{"formula": "Si(100)–La₅Si₃ interface, with Pd segregation", "xc": "r2SCAN with HSE06 band edges", "remark": "this method failed its lab check", "electron barrier height [eV]": 0.41, "hole barrier height [eV]": 0.71}
{"formula": "Sc₅Si₃(0001) deposited on BaS₃(101)", "xc": "r2SCAN+rVV10 with HSE06 band edges", "remark": "this method failed a lab check: a barrier's change between two metals on one substrate", "electron barrier height [eV]": 0.96, "hole barrier height [eV]": 1.49}